First-principles data

Compound, Space group, Method, B0 [GPa]
AuPtAgO4, Imma, r2SCAN, 121
Ca2RuIrSn4, Amm2, r2SCAN, 81
GaCu4Y2Ge3, P-4m2, r2SCAN, 109
Al2Co7Fe2B8, Immm, r2SCAN, 240
VCu2Ba2F12, P-1, r2SCAN+U, 56
RbMnZrF7, Cmcm, r2SCAN+U, 67
Mg2CdSe2Te, Cmc21, PET-MAD-S 1.6 (machine-learned potential), 44
Al4Au8Ca, I4/mmm, r2SCAN, 112
ordered AlSBr0.25Cl0.25I0.5, P1, rVV10, 17
CaB2C6, P6/mmm, r2SCAN, 141
RbKNaSb, P63mc, PBEsol, 15
ScY2Te, Amm2, r2SCAN+rVV10, 60